Calculated properties

Task: estimate the DFT-r2SCAN result for WRuPd in Cmcm, #63.
Answer: calculated band gap 0.00 eV